Computed values

Tl₃AsSeS₂ in Cm / WC / unit cell volume (Z = 2): 367.9 Å³